First-principles data

Within r2SCAN shifted to the HSE06 gap, CuSbAsO6 in C2/c, No. 15 is found to have a refractive index at 589 nm (at 23° from c) of 1.98, a refractive index at 589 nm (along b) of 1.98 and a refractive index at 589 nm (at 24° from a) of 2.04.